crystal, space group, system, method, computed band gap [eV]
cubic InPt2, Fm-3m, under 15 GPa, sX-LDA, 0.00